Q: What does strained cells' levels (r2SCAN, without spin-orbit coupling) give for NiBaC<sub>2</sub> (P4<sub>1</sub>, no. 76) (temperature: 600, bands: hse06, carriers: electrons, doping: 19)?
A: The deformation potential constant E<sub>1</sub> for electrons is 0.9 eV.

Q: What does strained cells' levels (r2SCAN, without spin-orbit coupling) give for Ba2SiSb2As2 (Fdd2) (temperature: 300, bands: hse06, carriers: electrons, doping: 19)?
A: The deformation potential constant E<sub>1</sub> for electrons is 1.8 eV.